AlCo6Fe5 (space group Immm, orthorhombic) was studied in DFT-r2SCAN, where its ΔEf equals -0.28 eV atom⁻¹.